First-principles data

According to r²SCAN, K4NiO4 (P42/nmc) has a unit cell volume of 316.8 Å³, a number of atoms in the cell of 18 and a volume per atom of 17.60 Å³.
At the r²SCAN level, Sn3SiC4 (P-43m) shows a unit cell volume of 115.5 Å³ and a number of formula units Z of 1.